DFT results

We ran r2SCAN+rVV10 on beta-InSe (P63/mmc) and found that its cell volume V (8 atoms) is 236.6 Å³ and its volume per atom is 29.57 Å³.
We ran rVV10 on CH7In3O (P-1) and found that its cell volume V (Z = 2) is 386.1 Å³.
When GaInN2 (Cm) is calculated with MACE-MPA-0+D3(BJ) (machine-learned potential), the cell volume V is 214.6 Å³, the number of formula units Z is 4 and the volume per atom is 13.41 Å³.
We ran r2SCAN on V₃Mo₃C₅ (Cm, #8) and found that its cell volume V is 230.8 Å³ and its number of formula units Z is 2.
When TiPd9Sn2 (P4/mmm) is calculated with r2SCAN, the cell volume V (Z = 1) is 187.1 Å³ and the volume per atom is 15.59 Å³.
When PtSn4 (Ccce) is calculated with r2SCAN, the cell volume V is 479.0 Å³, the number of atoms in the cell is 20 and the volume per atom is 23.95 Å³.
We ran r2SCAN on BaCaMnCoO5 (I4/mmm) and found that its cell volume V is 446.7 Å³ and its number of atoms in the cell is 36.
We ran r2SCAN+D4 on Zr₂Te₅ (Pmm2, #25) and found that its cell volume V (Z = 1) is 233.2 Å³.
We ran HSE06 on Ag₄InGa (Cmcm, #63) and found that its cell volume V is 442.2 Å³ and its number of formula units Z is 4.
We ran PBEsol on Rh₄As₄SeS₃ (Cm, #8) and found that its cell volume V is 403.3 Å³ and its number of formula units Z is 2.
We ran optB86b-vdW on CaAs2O6 (C2/m) and found that its cell volume V (Z = 2) is 260.4 Å³.
We ran PBE+D3(BJ) on rocksalt lutetium monoselenide and found that its cell volume V is 173.0 Å³, its number of formula units Z is 4 and its volume per atom is 21.62 Å³.
We ran LDA on chalcopyrite zinc germanium phosphide (I4̄2d, #122) and found that its cell volume V (Z = 4) is 307.5 Å³ and its volume per atom is 19.22 Å³.
We ran r2SCAN on Ag₈Sb (I4/mmm, #139) and found that its cell volume V (Z = 2) is 327.3 Å³ and its volume per atom is 18.18 Å³.
We ran PET-OMAD-S (machine-learned potential) on Cd₂Mg₄Se₃S₃ (P1, #1) and found that its cell volume V (12 atoms) is 298.9 Å³.
We ran PBE on GaAlP₂ (P4̄m2, #115) and found that its cell volume V is 83.46 Å³ and its number of formula units Z is 1.